Crystal; Space group; Functional; Result
Ca8AuBi5; I-4, no. 82; r²SCAN+rVV10 shifted to the HSE06 gap; "real part of the refractive index at 589 nm with the electric field perpendicular to c 4.19; refractive index at 589 nm for light polarized along c 4.11"
BaCaAl4O8; Imm2, no. 44; HSE06; V/N 13.2 Å3/atom